Simulation summary

At the r²SCAN, quasi-harmonic to first order, at constant pressure, with the electrons' part, if any level, tetragonal CuMoTi₂ in P4/mmm shows a heat capacity at constant pressure at room temperature (r2SCAN) of 97.2 J/(mol K).
According to r²SCAN+rVV10, vacancy-ordered double perovskite cesium chlorostannate (Cs2SnCl6) in Fm-3m has a Cv(50 K) of 97.2 J/(mol K), a Cv(100 K) of 158.4 J/(mol K), a Cv(200 K) of 201.6 J/(mol K), a Cv(298 K) of 213.3 J/(mol K), a Cv(600 K) of 221.4 J/(mol K) and a Cv(1000 K) of 223.2 J/(mol K).
According to PBEsol+DMFT, cubic SnRu in Pm-3m (fixed RuAl cell) has a Sommerfeld coefficient of 1.668 mJ/(mol K²).
According to r²SCAN+rVV10, orthorhombic CrAg₂Te₄ in Imma has an energy above the ground-state hull of 80 meV/atom, a cohesive energy of 3.00 eV/atom, a DOS(EF) of 0.52 per eV per atom, a Sommerfeld parameter γ from the bare DOS at EF of 8.61 mJ/(mol K²), a mass per unit volume of 6.72 g/cm3 and an E_form (SOC) of -0.131 eV/atom.
According to PBEsol+DMFT, tetragonal CoHfGe₂ in P4/nmm (+1.5% equibiaxial strain in (110)) has a Sommerfeld coefficient of 6.112 mJ/(mol K²).
At the r²SCAN level, tetragonal Pt₁₂Pd₃Ru in P4/mmm shows an energy above the ground-state hull of 9 meV/atom, a cohesive energy of 5.44 eV/atom, a DOS(EF) of 1.47 per eV per atom, a Sommerfeld parameter γ from the bare DOS at EF of 55.5 mJ/(mol K²), a mass per unit volume of 18.94 g/cm3 and an E_form (SOC) of -0.020 eV/atom.
According to r²SCAN, tetragonal Hg₂Ag₂BaO₄ in P4/nbm has a vibrational entropy at 50 K of 62.1 J/(mol K), a vibrational entropy at 100 K of 139.5 J/(mol K), a vibrational entropy at 200 K of 245.7 J/(mol K), a vibrational entropy at 298 K of 319.5 J/(mol K), a vibrational entropy at 600 K of 464.4 J/(mol K) and a vibrational entropy at 1000 K of 576.9 J/(mol K).
At the r²SCAN level, cubic ZnCu₆O₈ in Fm-3m shows an energy above the ground-state hull of 46 meV/atom, a cohesive energy of 3.97 eV/atom, a DOS(EF) of 0.20 per eV per atom, a Sommerfeld parameter γ from the bare DOS at EF of 7.0 mJ/(mol K²) and a mass per unit volume of 5.22 g/cm3.
According to r²SCAN, U20Si16C3 in P6/mmm has an energy above the ground-state hull of 3 meV/atom, a cohesive energy of 5.69 eV/atom, a DOS(EF) of 1.06 per eV per atom, a Sommerfeld parameter γ from the bare DOS at EF of 97.5 mJ/(mol K²), a mass per unit volume of 11.16 g/cm3 and an E_form (SOC) of -0.416 eV/atom.
According to r²SCAN, cubic PtTiBa₂O₆ in Fm-3m has a lowest Γ-point phonon frequency excluding acoustic modes (imaginary reported as negative) of 130.9 cm^-1, a mean coefficient of linear thermal expansion at room temperature of 8.741 ppm/°C, a heat-capacity-weighted average of the mode Grüneisen parameters at room temperature of 1.818, a Cp (300 K) of 205.1 J/(mol K) and a S at 298.15 K of 218.0 J/(mol K).
At the r²SCAN level, orthorhombic AlPt₈Pd₂ in Immm shows an energy above the ground-state hull of 81 meV/atom, a cohesive energy of 5.41 eV/atom, a DOS(EF) of 0.84 per eV per atom, a Sommerfeld parameter γ from the bare DOS at EF of 21.8 mJ/(mol K²), a mass per unit volume of 17.24 g/cm3 and an E_form (SOC) of -0.195 eV/atom.
According to PET-MAD, harmonic, at constant volume, on a structure that the potential relaxed and DFT didn't, LaNbS4 in P2/c has a harmonic heat capacity at 298 K by a learned potential of 136.2 J/(mol K).
According to GGA-PBEsol, tetragonal Ga₂HfMg in P4/mmm has a S at 298.15 K of 135.12 J/(mol K).
According to r²SCAN+rVV10, a-SiO₂-ZrO₂ (molar ratio 76:24) (remark: a learned potential made the glass; the cells have voids) has a vibrational entropy at 300 K of 1.86 k_B per atom and a zero-point energy of 95.7 meV/atom.
According to PBEsol+DMFT, orthorhombic Ir₅Ru in Cmmm has a Sommerfeld coefficient of 13.068 mJ/(mol K²).
At the r²SCAN level, triclinic Cr₅NiS₈ in P-1 shows an energy above the ground-state hull of 13 meV/atom, a cohesive energy of 4.22 eV/atom, a DOS(EF) of 0.21 per eV per atom, a Sommerfeld parameter γ from the bare DOS at EF of 7.1 mJ/(mol K²) and a mass per unit volume of 4.09 g/cm3.